Calculated properties

compound, symmetry, system, method, result
tetragonal Pb4GeS3Se2, #107, -, DFT-HSE06, "calculated direct gap Eg,dir 1.022 eV"
monoclinic Mg3CdS2Te2, #6, biaxially strained by +0.75% in the (001) plane, rVV10, "calculated direct gap Eg,dir 0.825 eV"
orthorhombic TiAg2Cs2S4, #21, -, HSE12s+SOC, "calculated direct gap Eg,dir 3.241 eV; mh* (harmonic average over directions) 0.820 m_e; Voigt–Reuss–Hill shear modulus 9.96 GPa; E_VRH 25.98 GPa; Poisson's ratio (Voigt–Reuss–Hill average) 0.305; polycrystalline longitudinal sound velocity 2.908 km/s"
monoclinic CuBaBSe3, #12, pressurized to 4 GPa, DD-r2SCANH, "calculated direct gap Eg,dir 1.708 eV"